| Crystal | Symmetry | Case | Functional | Remark | Dissociation barrier of adsorbed CO$_2$ (r2SCAN) [eV] | r2SCAN CO$_2$(g) dissociative chemisorption barrier [eV] | r2SCAN energy of CO$_2$ fragments coadsorbed on neighboring sites [eV] | E$_{TS}$(CO$_2$ dissociation, r²SCAN) [eV] |
|---|---|---|---|---|---|---|---|---|
| KSn3As3 | Pnma | (001) surface | r²SCAN | on (001), C next to K, O to K and Sn | 1.21 | 0.957 | 0.62 | 0.96 |